Computed values

Task: estimate the PBEsol result for HgCrF6 [R-3].
Answer: conventional cell volume (hexagonal axes, Z = 3) 328.9 Å³

Task: estimate the PBEsol result for TiNiGe [P4/nmm].
Answer: volume of the conventional unit cell 82.17 Å³ and number of formula units Z 2

Task: estimate the r2SCAN result for Si3Ge3N8 [R-3m].
Answer: cell volume V (hexagonal axes) 379.4 Å³, number of formula units Z 3 and volume per atom 9.034 Å³

Q: What does MACE-MPA-0 (machine-learned potential) give for HfTiO4 [Pmmn]?
A: The unit-cell volume (12 atoms) is 129.7 Å³.

Q: What does LDA give for Mg2NiAg [Fm-3m]?
A: The unit cell volume (Z = 4) is 244.0 Å³ and the volume per atom is 15.25 Å³.

Q: What does GFN1-xTB (tight binding) give for WTi2SnS8 [C2/m]?
A: The volume of the conventional unit cell (24 atoms) is 446.0 Å³.

Q: What does r2SCAN give for HfWN2 [P3m1]?
A: The unit cell volume is 52.43 Å³ and the number of formula units Z is 1.

Task: estimate the r2SCAN result for Ba3Sr2CaO6 [Pmm2].
Answer: unit cell volume 227.4 Å³, number of formula units Z 1 and volume per atom 18.95 Å³

Q: What does r2SCAN+SOC give for WPd3 [I4/mmm]?
A: The conventional cell volume is 118.2 Å³ and the number of atoms in the cell is 8.

Q: What does r2SCAN give for Sr3IrAu [C2/m]?
A: The volume of the conventional unit cell (Z = 4) is 667.4 Å³.

Task: estimate the PBEsol result for WMoRuCo [Pmmm].
Answer: volume of the conventional unit cell 54.24 Å³, number of formula units Z 1 and volume per atom 13.56 Å³

Q: What does PBEsol give for TiMnIrGe [F-43m]?
A: The unit-cell volume is 209.6 Å³ and the number of formula units Z is 4.

Task: estimate the r2SCAN+rVV10 result for Cs2Rh3Nb3Te12 [P1].
Answer: volume of the unit cell (20 atoms) 680.8 Å³ and volume per atom 34.04 Å³

Task: estimate the PBEsol result for Ti2Nb2WRu3 [P4mm].
Answer: volume of the conventional unit cell 121.1 Å³ and number of formula units Z 1

Task: estimate the PBEsol result for Ag2Pd3Zn [P4/mmm].
Answer: volume of the unit cell 89.58 Å³ and number of formula units Z 1

Q: What does r2SCAN+rVV10 give for LaHfTaW2MoS10 [P21/m]?
A: The volume of the conventional unit cell is 673.6 Å³ and the number of formula units Z is 2.